First-principles data

RbCaMnCl<sub>6</sub> in C2 was studied in r2SCAN+U+rVV10, where its effective mass of holes at an angle of 3° to [10−1] equals 8.6 m_0, its m<sub>h</sub>* along b equals 26 m_0 and its effective mass of holes at an angle of 2° to [101] equals 30 m_0.

CeCuOSe in P4/nmm was studied in r2SCAN, where its hole effective mass in the ab plane equals 10 m_0 and its c-axis hole effective mass equals 15 m_0.

Within r2SCAN+rVV10, C5H4MgN2O5 in P21 is found to have a m<sub>h</sub>* along b of 4.4 m_0, a hole effective mass m<sub>h</sub>* at 5° from [100] of 14 m_0 and an effective hole mass along a direction tilted 5° from the normal to the a–b plane of 19 m_0.

C<sub>28</sub>H<sub>30</sub>N<sub>4</sub>O<sub>14</sub>S<sub>2</sub> in P-1 was studied in r2SCAN+rVV10, where its effective mass of holes at an angle of 7° to [110] equals 19 m_0 and its m<sub>h</sub>* (19° from c) equals 34 m_0.

Within r2SCAN, Na4Sc3AsS8 in R-3m is found to have a hole effective mass in the ab plane of 0.86 m_0 and a c-axis hole effective mass of 5.8 m_0.

SrCaB5O9Cl·H2O in P1 was studied in r2SCAN, where its effective mass of holes at an angle of 16° to [01−1] equals 2.0 m_0, its effective mass of holes at an angle of 19° to [011] equals 8.1 m_0 and its effective hole mass along a direction tilted 9° from the normal to the b–c plane equals 27 m_0.

Within r2SCAN, Cu<sub>2</sub>HfS<sub>3</sub> in P2<sub>1</sub>/m is found to have a m<sub>h</sub>* along b of 0.34 m_0, an effective mass of holes at an angle of 2° to [101] of 0.93 m_0 and a hole effective mass m<sub>h</sub>* at 26° from [100] of 2.9 m_0.

Within r2SCAN+rVV10, Rb2PbUS4 in P2/m is found to have a m<sub>h</sub>* along b of 0.88 m_0.

Hg2BrCl in I4mm was studied in r2SCAN+rVV10, where its hole effective mass in the ab plane equals 0.72 m_0 and its c-axis hole effective mass equals 11 m_0.

Within r2SCAN, SmTbEr<sub>2</sub>N<sub>4</sub> in P2/m is found to have a m<sub>h</sub>* along b of 0.46 m_0, an effective mass of holes at an angle of 11° to [101] of 0.49 m_0 and an effective mass of holes at an angle of 11° to [10−1] of 0.51 m_0.

Within r2SCAN+rVV10, LaSbTe in Pnma is found to have a m<sub>h</sub>* along b of 0.26 m_0, a hole effective mass along the a axis of 0.33 m_0 and a c-axis hole effective mass of 1.1 m_0.

Ca<sub>2</sub>HfSnO<sub>6</sub> in P2<sub>1</sub>/c was studied in r2SCAN, where its effective mass of holes at an angle of 26° to [101] equals 3.5 m_0, its m<sub>h</sub>* along b equals 3.7 m_0 and its effective mass of holes at an angle of 9° to [10−1] equals 5.4 m_0.